Compound  Space group  Theory  Sc 3d electron count per atom (filled states)  Occupied Sc 3d band center relative to the Fermi level [eV]  C 2p electron count per atom (filled states)  Occupied C 2p band center relative to the Fermi level [eV]  S 3p electron count per atom (filled states)  Occupied S 3p band center relative to the Fermi level [eV]
MgSc4C2S  P-6m2  r2SCAN meta-GGA  1.7  -2.61  3.6  -2.25  4.8  -4.32